Within r²SCAN+rVV10, NiCrTe4 (space group C2/m) is found to have a total magnetic moment of 0.00 μB/formula unit.